DFT results

r²SCAN+rVV10 gives Y2SiSe [I41/amd] a unit cell volume of 391.2 Å³, a number of formula units Z of 4 and a volume per atom of 24.45 Å³.